Simulation summary

Crystal	Space group	Functional	Result
Mg5PrY2	I4/mmm	SevenNet-0 (machine-learned potential)	cell volume V (16 atoms) 430.5 Å³; volume per atom 26.91 Å³
TlIn3S3	Pnnm	r2SCAN+rVV10	unit cell volume (Z = 4) 717.6 Å³
BaSbO2Cl	Cmcm	DFT (r2SCAN)	unit-cell volume 421.4 Å³; number of formula units Z 4; volume per atom 21.07 Å³
MgCrN2	R-3m	DFT (PBEsol)	volume of the conventional unit cell (hexagonal axes, Z = 3) 106.0 Å³; volume per atom 8.830 Å³
hexagonal CrSi2	-	DFT (r2SCAN)	unit cell volume (Z = 3) 104.3 Å³
Y2MgZn4	C2/m	DFT (r2SCAN)	unit-cell volume 278.7 Å³; number of atoms in the cell 14
SnP2S6	R3	HSEsol	volume of the conventional unit cell (hexagonal axes, Z = 3) 625.3 Å³
Ca2TlIO6	R3	GAM	cell volume V (hexagonal axes, Z = 3) 485.0 Å³
KAgSbCl6	C2	hybrid DFT (HSE06)	unit cell volume 570.6 Å³; number of formula units Z 2
PtAg3Cu4	Pmm2	MACE-MPA-0 (machine-learned potential)	volume of the unit cell (Z = 1) 118.3 Å³; volume per atom 14.79 Å³
Nb2SiC	P63/mmc	PET-OMAD-S (machine-learned potential)	volume of the unit cell (8 atoms) 109.7 Å³
calcite-type ScBO3	-	DFT (r2SCAN)	cell volume (hexagonal axes) 300.3 Å³; number of atoms in the cell 30; volume per atom 10.01 Å³